MnTe2 (No. 164) was studied in DFT-LDA (remark: doubtful), where its unit-cell volume (Z = 1) equals 67.78 Å³ and its volume per atom equals 22.59 Å³.